First-principles data

| Formula | Space group | Case | Method | Remark | Result |
|---|---|---|---|---|---|
| Cr1 Rh9 V1 W1 | R3m | - | r2SCAN+SOC | - | mL(W) with spins along the c direction 0.004 Bohr magnetons; m_orb(W) for M ∥ a 0.002 Bohr magnetons |
| Ag(111)/Sr2B2O5(001) | - | - | r2SCAN+rVV10 | - | shortest nearest-neighbour distance across the interface 2.42 Å; interfacial dipole 1.69 eV |
| Cd4HgZnTe6 | P3m1 | - | r2SCAN | - | hole effective mass mh* harmonically averaged over directions 0.194 m₀ |
| Na4Br2IClF4 | Amm2 | - | r2SCAN | - | hole effective mass mh* harmonically averaged over directions 2.220 m₀ |
| ZrTaSnS6 | Cm | +1% biaxial strain in the (001) plane | rev-vdW-DF2 | - | volume per atom 22.1 Å³/atom |
| La1 S3 Sc1 | Pnma | at 600 K | r2SCAN | - | a-axis lattice thermal conductivity of a single 100 nm grain 1.2 W m⁻¹ K⁻¹; lattice thermal conductivity along the b axis within a single 100 nm grain 1.2 W m⁻¹ K⁻¹; intragranular κ_lat along the c axis (grain size 100 nm) 1.0 W m⁻¹ K⁻¹ |
| Ir1 Sn2 Y2 | C2/m | - | r2SCAN | - | CIE 1976 lightness 73; CIELAB a* 0.00; colour coordinate b* 1; chroma (C*ab) 1 |
| non-crystalline Ge32Sb16Se31Te21 | - | - | r2SCAN with HSE06's shift | a learned potential made the glass; this method failed a lab check: Tauc gap, between like materials | theoretical Tauc-plot optical bandgap 0.696 eV |
| Ca3 Pd2 Sr1 | C2/m | - | r2SCAN+rVV10 | - | bulk modulus K 28 GPa |
| Ag1 Zr3 | Pm-3n | palladium incorporated on the silver sublattice, 12.5% Pd | HSE06 | - | N(E) within ~0.4 eV of EF 0.834 states/eV per atom |
| Ba1 P4 Te2 | Pnma | selenium incorporated on the phosphorus sublattice, site 4c at 0.1 0.25 0.67 | r2SCAN+rVV10 with HSE06 band edges | further charges may be stable | transition level ε(+/-) measured from the VBM 0.98 eV; transition level ε(+/-) measured down from the CBM 0.73 eV |
| Ag5 S7 Si2 | Cc | - | r2SCAN | - | volume per atom 21.4 Å³/atom |